Crystal; Space group; Case; Theory; Remark; Result
NaRh2NbO6; No. 62; -; r2SCAN+rVV10; -; net magnetization 0.00 μ_B/atom
CmCl3; No. 176; -; r2SCAN; -; "rate of change of the band gap with pressure 60.9 meV/GPa; computed hydrostatic deformation potential of the gap (dE_g/dlnV) -2.27 eV; relative change in magnetic moment per unit volumetric strain, (dM/M)/(dV/V) 0.01; inverse volume compressibility 37.3 GPa"
SrMnGe2S6; No. 15; -; r2SCAN+rVV10; -; "occupation n_3d per Mn atom 5.3; centroid of the occupied Mn 3d PDOS (E_VBM = 0) -2.41 eV; occupation n_4s per Ge atom 1.2; centroid of the occupied Ge 4s PDOS (E_VBM = 0) -10.07 eV; occupation n_4p per Ge atom 2.1; occupation n_3p per S atom 4.8"
CsKTeF6; No. 149; -; AK13; -; "strong-absorption onset (α = 10 μm⁻¹) 4.917 eV; R(589 nm) 3.703 %; RI at 589 nm 1.477; imaginary refractive index (589 nm) 0.000; RI at 193 nm 1.175; imaginary refractive index (193 nm) 0.000"
La4PtO8; Cmmm; -; r2SCAN+rVV10; -; enthalpy of formation -2.98 eV per atom
InAl5 (110) surface; No. 123; 6.3 Å slab; r2SCAN+rVV10; doubtful; work function φ 4.52 eV
Lu2YC; No. 71; -; r2SCAN+D4; -; "highest magnetic moment on any atom 0.20 Bohr magnetons; spontaneous magnetization 0.00 T; abs((N_↑ − N_↓)/(N_↑ + N_↓)) at EF 0.00 %; FM stabilisation energy against the most favourable competing order -11 meV per magnetic atom"
C14H14Cu2I2N4; No. 2; -; r2SCAN+rVV10; -; "elastic constant C44 7.1 GPa; elastic constant C55 10.2 GPa; elastic constant C66 8.0 GPa; elastic constant C14 -0.2 GPa; elastic constant C15 1.9 GPa; elastic constant C16 2.9 GPa"